Calculated properties

Imma Zn2SnO4(011) [spinel (111)] on Cmc21 Ge2ON2(100) / r2SCAN+rVV10 / work of separation 2.98 J/m² / shortest distance across 1.77 Å / interface dipole -2.57 eV
Fe2AlB2 (space group Cmmm), B 1s core level, reference: ZrB2, in space group 191 / DFT-r2SCAN / binding energy from the Fermi level 188.09 eV / binding energy shift 0.19 eV / initial state part of the shift 0.31 eV / screening part of the shift -0.11 eV
gamma-Ge3N4 / DFT-r2SCAN / energy above hull 108 meV/atom / cohesive energy 4.46 eV/atom / density 6.56 g/cm³; vs expt.: density = 6.57 g/cm³ (γ, spinel)
In3TiBr6 (space group P21/c) / r2SCAN+U+rVV10 / net magnetic moment 0.1 μB/atom
B2 NiMn (space group Pm-3m), +1.5% uniaxial strain along [001] / DFT-PBEsol / lowest optical phonon at the zone centre (negative if imaginary) 256.6 cm⁻¹
In4N2PAs (space group Pm) / PET-OMAD-S (machine-learned potential) / lowest optical phonon at the zone centre (negative if imaginary) 41.02 cm⁻¹
hexagonal LaAu4Sn (space group P6/mmm, No. 191) / DFT-PBEsol / lowest optical phonon at the zone centre (negative if imaginary) 25.38 cm⁻¹
smirnite (Bi2O2(TeO3)), iron incorporated on the tellurium sublattice / DD-RSH-CAM / transition level above valence band (-1/-2) 2.86 eV / transition level below conduction band (-1/-2) 0.93 eV